DFT results

Mn3Cr3O8 (C2/m) | r2SCAN+U | elastic stiffness constant C11 268 GPa | elastic stiffness constant C12 132 GPa | elastic stiffness constant C13 127 GPa | elastic stiffness constant C22 289 GPa | elastic stiffness constant C23 126 GPa | elastic stiffness constant C33 292 GPa
Sr5Se7 (P-1) | r2SCAN+rVV10 | elastic stiffness constant C45 -4.1 GPa | elastic stiffness constant C46 -3.1 GPa | elastic stiffness constant C56 1.9 GPa